Simulation summary

AgSb2AlS5 (P3m1, #156) / r²SCAN+rVV10 / volume of the unit cell (Z = 1) 187.3 Å³ / volume per atom 20.81 Å³
SnInCu (F-43m, #216) / HSE06 / cell volume (Z = 4) 259.3 Å³
ZrCu2Cs2Te4 (C222, #21) / r2SCAN / cell volume V 623.0 Å³ / number of atoms in the cell 18
ordered Hf0.5Ti0.5O2 (Pmc21, #26) / PET-OMAD-S (machine-learned potential) / unit cell volume 219.7 Å³ / number of atoms in the cell 12 / volume per atom 18.31 Å³
AlCuNi (Imm2, #44) / r²SCAN+rVV10 / unit cell volume 69.97 Å³ / number of formula units Z 2
Ga2InN3 (Imm2, #44) / GFN1-xTB (tight binding) / unit cell volume 169.3 Å³ / number of formula units Z 2 / volume per atom 14.11 Å³
In4S3Se3 (Pm, #6) / rVV10 / unit cell volume 532.0 Å³ / number of formula units Z 2
BaSc4Au3Pb (P4/nmm) / r2SCAN / unit cell volume 444.2 Å³ / number of atoms in the cell 18
NaBO2 (sodium metaborate) (R-3c, #167) / r2SCAN / conventional cell volume (hexagonal axes) 773.3 Å³ / number of atoms in the cell 72 / volume per atom 10.74 Å³
D0a AlCu3 / PBE / conventional cell volume (Z = 2) 100.3 Å³ / volume per atom 12.54 Å³
BaTiO3 (barium titanate) (P63/mmc, #194) / r²SCAN+rVV10 / cell volume (20 atoms) 268.6 Å³ / volume per atom 13.43 Å³
YTiF6 (Fm-3m) / r²SCAN+rVV10 / volume of the conventional unit cell (32 atoms) 563.8 Å³